Calculated properties

Compound; Symmetry; Case; Method; Result
corundum-type Mg4Ta2O9; P-3c1; XPS Ta 4f signal, reference: tantalum, in space group 229; r2SCAN; "binding energy from the valence band top 23.38 eV; binding energy shift 1.78 eV; initial state part of the shift -0.41 eV; screening part of the shift 2.19 eV"
Sb8Se3S9; P-1; XPS Se 3d5/2 signal; HSE06; binding energy from the valence band top 52.43 eV
Cd3ZnTe4; P-43m; XPS Cd 3d signal, reference: cadmium, in space group 194; r2SCAN; "binding energy from the valence band top 404.64 eV; binding energy shift -0.56 eV; initial state part of the shift -1.35 eV; screening part of the shift 0.79 eV"
CaYO(BO3); Pnma; XPS O 1s signal; HSE06; binding energy from the valence band top 526.99 eV
alpha-PbO2-type SnO2; Pbcn; XPS O 1s signal; HSE06; binding energy from the valence band top 526.55 eV
In2Te5(I); -; XPS In 3d signal, reference: indium, in space group 139; r2SCAN; "binding energy from the valence band top 444.28 eV; binding energy shift 0.38 eV; initial state part of the shift -0.16 eV; screening part of the shift 0.55 eV"
Mg2ZnO3; P-3m1; XPS O 1s signal; HSE06; binding energy from the valence band top 526.84 eV
Sb2AsS2; C2/m; XPS Sb 3d5/2 signal; HSE06; binding energy from the valence band top 526.15 eV
ZnInGaO4; R3m; XPS In 3d signal, reference: indium, in space group 139; r2SCAN; "binding energy from the valence band top 442.86 eV; binding energy shift -1.04 eV; initial state part of the shift -2.79 eV; screening part of the shift 1.75 eV"
Ba2SrWO6; R-3; XPS O 1s signal, reference: IrO2, in space group 136; r2SCAN; "binding energy from the valence band top 527.55 eV; binding energy shift -2.45 eV; initial state part of the shift -3.81 eV; screening part of the shift 1.36 eV"
pseudowollastonite-type SrSiO3; -; XPS Sr 3d5/2 signal; HSE06; binding energy from the valence band top 129.29 eV
ZrVF6; Fm-3m; XPS F 1s signal; HSE06; binding energy from the valence band top 684.70 eV